First-principles data

Q: What does DFT-r2SCAN give for Al3AuFe2 (P4/mmm) (remark: metallic, and in good metals electrons carry most of the heat)?
A: The bulk/shear modulus ratio is 1.78, the vl is 5.25 km s⁻¹, the transverse sound velocity is 2.98 km s⁻¹, the average acoustic velocity is 3.31 km s⁻¹, the ΘD is 416 K and the minimum lattice thermal conductivity κ_min is 1.1 W m⁻¹ K⁻¹.

Task: estimate the DFT-r2SCAN result for La2O5Zr (Pnma).
Answer: shear modulus G 62 GPa and Young's modulus 163 GPa

Q: What does DFT-r2SCAN give for In5NbSc6 (Cmmm)?
A: The stiffness matrix element C11 is 148 GPa, the stiffness matrix element C12 is 23.0 GPa, the stiffness matrix element C13 is 70.3 GPa, the stiffness matrix element C22 is 150 GPa, the stiffness matrix element C23 is 64.6 GPa and the stiffness matrix element C33 is 98.1 GPa.

Q: What does r²SCAN+SOC give for p-type conduction in Ca4O9V2 (P-3c1) (remark: The holes are so heavy that they may hop rather than move in bands, which the calculation assumes)?
A: The thermoelectric power (TEP) at 600 K with doping of 1e+18 per cubic centimetre is 836 μV K⁻¹, the thermoelectric power (TEP) at 600 K with doping of 1e+19 per cubic centimetre is 637 μV K⁻¹, the thermoelectric power (TEP) at 600 K with doping of 1e+20 per cubic centimetre is 438 μV K⁻¹ and the thermoelectric power (TEP) at 600 K with doping of 1e+21 per cubic centimetre is 236 μV K⁻¹.

Task: estimate the DFT-r2SCAN result for CrPd2Pt8 (C2/m).
Answer: volume scaling exponent of the magnetic moment 0.78 and bulk modulus 239 GPa

Task: estimate the optB88-vdW result for a neutral gold-site vacancy in AlAuHfNi (P-3m1) (32 atoms per supercell).
Answer: near-Fermi-level density of states (DOS, window half-width ≈ 0.4 eV) 0.513 states/eV per atom

Task: estimate the DFT-r2SCAN result for AgCaF6 (C2/m).
Answer: net magnetic moment μ 0.00 μB per atom

Q: What does DFT-r2SCAN give for F7SrV (P2_1/m)?
A: The E above hull is 60 meV per atom, the cohesive energy per atom is 4.74 eV atom⁻¹ and the crystal density is 4.09 g/cm3.

Q: What does DFT-r2SCAN give for CMnTi3Zn2 (Fd-3m)?
A: The V/N is 13.8 Å3/atom.

Task: estimate the r²SCAN+SOC result for electrons in CaO (Pm-3m).
Answer: thermoelectric power (TEP) at 900 K with doping of 1e+18 per cubic centimetre -679 μV K⁻¹, thermoelectric power (TEP) at 900 K with doping of 1e+19 per cubic centimetre -481 μV K⁻¹, thermoelectric power (TEP) at 900 K with doping of 1e+20 per cubic centimetre -287 μV K⁻¹ and thermoelectric power (TEP) at 900 K with doping of 1e+21 per cubic centimetre -117 μV K⁻¹

Task: estimate the DFT-PBEsol result for ordered Ba0.75Ca0.25 (I4/mmm) (in the unit cell of Ba3Sr).
Answer: mean distance to the closest neighbouring atom 4.324 Å and avg. NN distance at the Ca site (12 neighbors) 4.324 Å

Task: estimate the vdW-DF-cx result for zinc-blende aluminum nitride (external pressure of 3 GPa) (remark: doubtful).
Answer: directional harmonic mean hole mass ⟨1/mh*⟩⁻¹ 0.674 m_0

Q: What does DFT-r2SCAN give for a configurationally random alloy of CaMo0.5Se0.5O4 (I4_1/a)?
A: The alloy formation energy relative to the end members is 0.0 meV per atom, the interaction parameter Ω is 0.001 eV per shared site, the crystal density is 4.18 g/cm3 and the unit-cell volume increase over the Vegard value is 0.1 %.

Q: What does r²SCAN+rVV10 give for C17H15BrO2S (P-1)?
A: The mean net atomic charge of C from Bader analysis is 0.02 e, the mean net atomic charge of H from Bader analysis is 0.05 e, the mean net atomic charge of O from Bader analysis is -1.24 e, the mean net atomic charge of S from Bader analysis is 1.38 e and the mean net atomic charge of Br from Bader analysis is -0.09 e.

Q: What does r²SCAN+SOC give for AuBaScSe3 (P2_1/m) (remark: The undoped crystal's own electrons and holes change the coefficient by 10 μV/K or more up to 10¹⁹ per cm³ at 600 K and up to 10²⁰ at 900 K, and the second set's often at heavier doping and lower temperature too. Those values, of which some even have their sign reversed, hang on the gap, and on giving electrons and holes the same relaxation time. r2SCAN usually makes a gap too narrow. HSE06 gives these bands a gap of 0.87 eV)?
A: The intrinsic Seebeck coefficient at 300 K is -48 μV K⁻¹, the intrinsic Seebeck coefficient at 600 K is -61 μV K⁻¹ and the intrinsic Seebeck coefficient at 900 K is -70 μV K⁻¹.

Q: What does DFT-r2SCAN give for Au2Ca3Sr4 (C2/m)?
A: The shear modulus G is 9.0 GPa, the Young's modulus is 23.4 GPa, the transverse contraction ratio is 0.31, the crystal density is 4.00 g/cm3, the bulk modulus is 20.2 GPa and the universal anisotropy index A^U is 0.52.

Q: What does derived from r²SCAN and from AFQMC on cohesion (with the RPA's size correction) give for LiBeAlO3 (R3m)?
A: The E_coh/V (AFQMC) is 0.762 eV/Å³.

Q: What does DFT-HSE06 give for neutral lanthanum on the iron site in FeLa2Ru3 (R-3m) (24 atoms per supercell)?
A: The near-Fermi-level density of states (DOS, window half-width ≈ 0.4 eV) is 0.606 states/eV per atom, the spin polarization near EF is -21.03 %, the total magnetic moment per cell is 13.95 μ_B and the largest single-site spin moment (m_max) is 3.201 μ_B.

Task: estimate the DFT-r2SCAN result for GaNaSSe (I2_12_12_1).
Answer: lowest optical phonon frequency at Γ (imaginary shown as negative) 71.50 cm-1

Q: What does r²SCAN+U+rVV10 give for Na2PbVCl6 (R3)?
A: The ΔEf is -1.69 eV atom⁻¹.

Q: What does r²SCAN+SOC give for AuCrPt2 (P4/mmm)?
A: The orbital contribution to the Pt magnetic moment with spins oriented along the c axis is 0.057 μ_B, the orbital contribution to the Au magnetic moment with spins oriented along the c axis is 0.005 μ_B, the μ_orb of Cr (spins ∥ a) is 0.110 μ_B, the μ_orb of Pt (spins ∥ a) is 0.076 μ_B and the μ_orb of Au (spins ∥ a) is 0.003 μ_B.

Task: estimate the DFT-r2SCAN result for ordered Mg0.75Zn0.25Pd (I4/mmm).
Answer: unscreened free-carrier plasma energy ħω_p 7.11 eV, unscreened plasma energy (minimum over polarisation directions) 5.60 eV, lowest volume plasmon energy Ep 14.84 eV, LSPR quality factor −ε′/ε″ (λ = 633 nm) 0.97, solar absorptance αs (opaque) 27 % and fraction of daylight transmitted by a 10-nm-thick film 41 %

Task: estimate the DFT-r2SCAN result for ordered W0.5Mo0.5 (C2/m).
Answer: near-Fermi-level density of states (DOS, window half-width ≈ 0.2 eV) 0.472 states/eV per atom, polarization-averaged intraband plasma energy 7.647 eV and ⟨ρλ⟩ (orientational average) 7.810 10⁻¹⁶ Ω m²

Q: What does DFT-r2SCAN give for MgS4Ta2 (Imm2)?
A: The piezoelectric stress coefficient e33 maximized over crystal orientation is 0.15 C/m², the maximum longitudinal piezoelectric coefficient d33* is 3.5 pC/N, the maximum shear piezoelectric coefficient d is 9.0 pC/N, the absolute value of the hydrostatic piezoelectric charge coefficient is 0.8 pC/N, the maximum longitudinal piezoelectric voltage coefficient is 31.1 mV m/N and the square of the maximum thickness-mode electromechanical coupling factor is 0.1 %.

Q: What does DFT-r2SCAN give for Nb2GaC (R-3m)?
A: The Re(ε) at 633 nm is 2.9 and the dielectric loss factor ε″ at 633 nm wavelength is 19.

Q: What does DFT-r2SCAN give for Ca2LaNSn (P4/mmm)?
A: The interband imaginary permittivity ε″ at 0.5 eV is 12, the interband imaginary permittivity ε″ at 0.75 eV is 10, the interband imaginary permittivity ε″ at 1 eV is 8.9, the interband imaginary permittivity ε″ at 1.25 eV is 8.2, the interband imaginary permittivity ε″ at 1.5 eV is 7.8 and the interband imaginary permittivity ε″ at 2 eV is 8.6.

Task: estimate the DFT-r2SCAN result for Al3B (P-3).
Answer: ΔEf 0.11 eV atom⁻¹

Q: What does QSGW give for 1:2 ordered perovskite barium magnesium tantalate (at the r2SCAN geometry)?
A: The calculated lowest direct bandgap is 6.83 eV.

Q: What does DFT-r2SCAN give for AlCuLa2 (P2_1/m)?
A: The Re(ε) at 633 nm is -5.3 and the dielectric loss factor ε″ at 633 nm wavelength is 23.

Task: estimate the DFT-r2SCAN result for beta-Ca2SiO4 (P21/c).
Answer: Fröhlich effective mass for holes 10 m_0 and Fröhlich-model mass m* of conduction electrons 0.52 m_0

Q: What does r²SCAN+rVV10 with HSE06 band edges give for substitutional nitrogen on the sulfur site in hafnium disulfide (HfS2) (P6_3/mmc) (at the allowed chemical potentials that minimize its formation energy) (remark: further charges may be stable)?
A: The defect formation energy at mid-gap is 1.23 eV.

Q: What does DFT-HSE06 give for substitutional tungsten on the vanadium site in a sheet of PtS6V2 (site fraction 1/6)?
A: The near-Fermi-level density of states (DOS, window half-width ≈ 0.4 eV) is 0.149 states/eV per atom.